Formula & Space group & System & Functional & Result \\
\hline
LaYNi2 & Amm2 & - & r2SCAN & mean Bader charge (La) 1.11 e; mean Bader charge (Y) 1.49 e; mean Bader charge (Ni) -1.30 e \\
α-oxygen (O) & - & at 4.5 GPa & r2SCAN+D3(BJ) & largest spin moment on one atom 0.658 μB \\
Ga4PBi3 & #215 & - & SCAN & reflectance at 589 nm 41.38 %; refractive index at 589 nm 3.755; extinction coefficient at 589 nm 1.735; refractive index at 193 nm 0.872; extinction coefficient at 193 nm 2.210 \\
Fe2Co5Pt5 & #12 & - & r2SCAN & states at the Fermi level 0.65 per eV per atom \\